Calculated properties

ordered Ba0.8Ca0.2Se [R-3m] by PBEsol => wavenumber of the lowest-lying optical phonon at the Brillouin zone centre (negative if imaginary) 41.58 cm^-1, mean electronic dielectric constant ε∞ 5.634, long-wavelength index of refraction (isotropic average) 2.374, double refraction (ne − no) 0.011
non-crystalline 20.1Ta2O5·35.1TiO2·35.1ZrO2·9.7Y2O3 by r2SCAN+rVV10 (remark: a learned potential made the glass) => specific heat capacity in the harmonic approximation at 100 K 0.162 kJ/(kg K), specific heat capacity in the harmonic approximation at 150 K 0.250 kJ/(kg K), specific heat capacity in the harmonic approximation at 200 K 0.318 kJ/(kg K), specific heat capacity in the harmonic approximation at 250 K 0.370 kJ/(kg K), specific heat capacity in the harmonic approximation at room temperature 0.407 kJ/(kg K), specific heat capacity in the harmonic approximation at 400 K 0.456 kJ/(kg K)
SnCd3S4 [Pm] by r2SCAN => atomic volume 26.3 Å³ per atom
Ho6SbO12 [R-3] by r2SCAN (remark: 4f moments left out) => magnetic moment per atom 0.05 μB/atom
Tl2NiPtO6 [C2/m] by r2SCAN+U => mean Tl Bader volume 15.9 Å³, mean Ni Bader volume 8.7 Å³, mean Pt Bader volume 12.0 Å³, mean O Bader volume 10.9 Å³
MgNiO2 [R-3m] by r2SCAN+U => bulk modulus B0 189 GPa
YPtAgAu [F-43m] by r2SCAN => N_4d(EF) of Y in states/(eV·Y atom) 0.49, N_5d(EF) of Pt in states/(eV·Pt atom) 0.20, N_4d(EF) of Ag in states/(eV·Ag atom) 0.028, N_5d(EF) of Au in states/(eV·Au atom) 0.051
SrAu2P4 [Fddd], at 300 K by r2SCAN => a-axis κph within one 100 nm crystallite 2.9 W/m·K, κL ∥ b (within one 100 nm grain) 3.1 W/m·K, lattice thermal conductivity κL of an individual 100 nm crystallite along the c axis 0.50 W/m·K